DFT results

1. orthorhombic Be1 Hg3 S2 Te2 in Cmm2, orthorhombic: DFT (LDA) (remark: doubtful: it includes the strain energy of another functional's geometry) ΔH_mix relative to BeHg3Te4 (P-43m) and BeHg3S4 (P-43m) 33.00 meV per atom